Calculated properties

Within WC, CaFeBiHfO6 (space group R3) (remark: not the ground state) is found to have a unit-cell volume (hexagonal axes) of 396.0 Å³ and a number of formula units Z of 3.